Calculated properties

Formula	Space group	Functional	Remark	Result
TiMo3	#11	DFT (r2SCAN)	-	volume of the unit cell 125.3 Å³; number of atoms in the cell 8; volume per atom 15.66 Å³
BAlAsSb	Cm	DFT-PBEsol	-	volume of the unit cell 329.3 Å³; number of formula units Z 4; volume per atom 20.58 Å³
KSnVO4	Cmcm	r2SCAN+rVV10	-	volume of the unit cell (28 atoms) 466.2 Å³; volume per atom 16.65 Å³
Sb	#221	AM05	-	volume of the unit cell (1 atom) 28.72 Å³
AuLiCu2	P4/mmm	vdW-DF-cx	-	volume of the unit cell 52.07 Å³; number of atoms in the cell 4
Li3Be3As2P	#67	DFT (r2SCAN)	-	volume of the unit cell (36 atoms) 502.6 Å³
W4Pt4AgAu3	#107	DFT-PBEsol	-	volume of the unit cell 379.5 Å³; number of formula units Z 2; volume per atom 15.81 Å³
PdCu3Au	#8	DFT (r2SCAN)	-	volume of the unit cell 135.1 Å³; number of atoms in the cell 10
NaIrS2	#164	hybrid DFT (HSE06)	-	volume of the unit cell (4 atoms) 71.62 Å³
BaZnCu	#187	BLYP	-	volume of the unit cell 81.41 Å³; number of atoms in the cell 3
NbTcTe	F-43m	DFT (r2SCAN)	-	volume of the unit cell 238.8 Å³; number of atoms in the cell 12
NaIn2Cl3	#12	DFT-PBEsol	-	volume of the unit cell (12 atoms) 331.7 Å³
SrPbHf2O6	#123	MACE-MPA-0 (machine-learned potential)	-	volume of the unit cell 142.8 Å³; number of formula units Z 1; volume per atom 14.28 Å³
CsCaMnF6	#74	PBE+U	-	volume of the unit cell (Z = 4) 671.8 Å³
Ba2Zn3	#71	DFT (LDA)	doubtful: it relaxed to a cell whose proportions differ from the given one's by over 8%	volume of the unit cell 256.9 Å³; number of atoms in the cell 10
YCo2NiB	#123	HISS	doubtful: a missing or small moment may come from starting with too little spin, or none	volume of the unit cell (Z = 1) 59.30 Å³; volume per atom 11.86 Å³
ScCuRhSi2	#119	hybrid DFT (HSE06)	-	volume of the unit cell (10 atoms) 149.2 Å³
matlockite-type SrClF	P4/nmm	rVV10	-	volume of the unit cell 119.8 Å³; number of formula units Z 2; volume per atom 19.96 Å³
GaAl5Sb6	#21	PET-MAD-S 1.6+D3(BJ) (machine-learned potential)	-	volume of the unit cell (Z = 2) 695.6 Å³
ZrS2	#166	SCAN+rVV10	-	volume of the unit cell (hexagonal axes, Z = 3) 210.6 Å³
AlInSb2	#115	PET-OMAD-S+D3(BJ) (machine-learned potential)	-	volume of the unit cell (4 atoms) 122.4 Å³
Na3K2F5	#166	SevenNet-l3i5 (machine-learned potential)	-	volume of the unit cell (hexagonal axes) 466.1 Å³; number of formula units Z 3
hexagonal close-packed Re	-	SevenNet-l3i5 (machine-learned potential)	-	volume of the unit cell (2 atoms) 30.18 Å³
TlF	#129	vdW-DF3-opt2	-	volume of the unit cell (Z = 2) 85.21 Å³
K2Li2Th3P4	P-3m1	r2SCAN+rVV10	-	volume of the unit cell (11 atoms) 294.2 Å³
PtCu	#227	DFT (r2SCAN)	-	volume of the unit cell (Z = 16) 437.4 Å³
karrooite (MgTi2O5)	Cmcm	SevenNet-l3i5 (machine-learned potential)	-	volume of the unit cell (Z = 4) 374.1 Å³
B2NP	#8	PET-OMat-S+D3(BJ) (machine-learned potential)	-	volume of the unit cell (Z = 2) 76.03 Å³
Mn4Co3Ni	#123	DFT (r2SCAN)	-	volume of the unit cell (Z = 1) 93.68 Å³
B27 FeB	-	PET-OMat (a learned potential that was trained on PBE), at its own relaxed structure and not DFT's	-	volume of the unit cell (8 atoms) 63.76 Å³
Ni2Mo3O8	#186	PBE+D3	D3 may have made this false	volume of the unit cell (26 atoms) 281.1 Å³
Ti2Pt2GeC	#160	DFT (LDA)	-	volume of the unit cell (hexagonal axes) 276.1 Å³; number of formula units Z 3